First-principles data

According to r2SCAN, AsLiMn [F-43m] has a unit cell volume of 216.1 Å³ and a number of formula units Z of 4.
At the r2SCAN level, Ba3O8Ti3 [P-3m1] shows a unit-cell volume (Z = 1) of 217.6 Å³.
According to r2SCAN, AgLa2Ni4Sn3 [P-4m2] has a cell volume V of 199.9 Å³ and a number of formula units Z of 1.
According to r2SCAN, WIr4Al5 [P4/mmm] has a volume of the conventional unit cell of 137.4 Å³, a number of atoms in the cell of 10 and a volume per atom of 13.74 Å³.
At the r2SCAN level, HfO8TiZr2 [Imm2] shows a unit cell volume of 291.5 Å³ and a number of formula units Z of 2.
At the LDA level, Hg2LiO4Tl [I-42m] shows a cell volume of 238.7 Å³ and a number of atoms in the cell of 16.
According to PBEsol, CuDyGe [P6_3mc] has a unit cell volume (6 atoms) of 108.7 Å³.
According to r2SCAN, AlLa3 [Cmcm] has a volume of the conventional unit cell of 516.8 Å³ and a number of atoms in the cell of 16.
At the PBEsol level, BaNiO8Si2Sr2 [P-3m1] shows a conventional cell volume (Z = 1) of 179.1 Å³.
According to r2SCAN, platinum monogermanide [P6_3/mmc] has a cell volume of 68.54 Å³, a number of formula units Z of 2 and a volume per atom of 17.13 Å³.
According to r2SCAN, PtRuW2 [P4/mmm] has a unit cell volume (4 atoms) of 59.72 Å³ and a volume per atom of 14.93 Å³.
At the r2SCAN+D3(BJ) level, C5H2BrI2N [P2_1/c] shows a cell volume (Z = 4) of 807.8 Å³.
At the r2SCAN+SOC level, CuMg3S3Se [Cm] shows a cell volume of 355.4 Å³ and a number of atoms in the cell of 16.
According to MACE-MPA-0+D3(BJ) (machine-learned potential), 24R-SiC [R3m] has a cell volume V (hexagonal axes) of 496.6 Å³ and a number of formula units Z of 24.
According to r2SCAN, BGa2NSb2 [Imm2] has a unit cell volume of 221.1 Å³, a number of atoms in the cell of 12 and a volume per atom of 18.43 Å³.
According to SevenNet-l3i5 (machine-learned potential), MgPbSe4SnZn [P2/m] has a cell volume of 195.3 Å³, a number of atoms in the cell of 8 and a volume per atom of 24.41 Å³.
At the r2SCAN+D3(BJ) level, Zr2PdAl [P4/mmm] shows a conventional cell volume of 72.98 Å³ and a number of formula units Z of 1.
At the r2SCAN level, Mo4Sc3 [I4/mmm] shows a volume of the unit cell of 261.5 Å³, a number of atoms in the cell of 14 and a volume per atom of 18.68 Å³.
At the r2SCAN+rVV10 level, AlAs4CuSi2 [P-42m] shows a unit cell volume (Z = 1) of 167.1 Å³.
At the vdW-DF-cx level, magnesium aluminum hydride [P2] shows a volume of the conventional unit cell (11 atoms) of 102.1 Å³.
According to r2SCANh, AgBaBrO2 [Cmcm] has a unit cell volume (20 atoms) of 461.4 Å³.
At the r2SCAN level, C9Sc4V7 [Cm] shows a unit cell volume of 438.8 Å³ and a number of atoms in the cell of 40.
At the PBEsol level, Lu2Mg3N3O3Sc [C2/m] shows a conventional cell volume (24 atoms) of 271.7 Å³ and a volume per atom of 11.32 Å³.
At the PBEsol level, Rh4SnAs [R-3m] shows a cell volume V (hexagonal axes, Z = 3) of 298.3 Å³.